Calculations on Sc on the In site (ScIn) in ScInSe2 (scandium indium selenide) [R3m] with r²SCAN+rVV10 with HSE06 band edges (remark: further charges may be stable) yield a transition level above valence band (+1/0) of 0.09 eV and a transition level below conduction band (+1/0) of 0.31 eV. With r²SCAN+U, we obtain for Ac2NiO4 (actinium nickel oxide) [I4/mmm] an energy above hull of 0.0 meV/atom, a density of 9.38 g/cm³ and a formation energy with spin-orbit coupling of -3.004 eV/atom. With r²SCAN+D3(BJ), we obtain for C6H11F6N2P [P2_1/c] (remark: doubtful) a hole mass (harmonic mean over directions) of 7.100 m_e. With HSE06+D3, we obtain for Hg4TeS3 [Pmn2_1] a computed band gap of 0.34 eV.